Computed values

Formula	Space group	Functional	Result
rubidium tetrachloroplatinate(II)	P4/mmm	r²SCAN+rVV10	unit cell volume (7 atoms) 217.9 Å³; volume per atom 31.13 Å³
Ca6Pt5	C2/m	r²SCAN	unit cell volume 1087 Å³; number of formula units Z 4; volume per atom 24.71 Å³
GdAu2(SO4)4	C2/m	r²SCAN	unit cell volume 648.6 Å³; number of formula units Z 2
InAlPAs	P3m1	SevenNet-0 (machine-learned potential)	unit cell volume 99.24 Å³; number of formula units Z 1; volume per atom 24.81 Å³